- ZrSe5 (Cmcm, no. 63): vdW-DF2 volume 29.8 Å³/atom
- ScAuZn3 (Imm2): DFT-r2SCAN mean Bader basin volume (Sc) 11.7 Å³, mean Bader basin volume (Au) 24.0 Å³, mean Bader basin volume (Zn) 15.6 Å³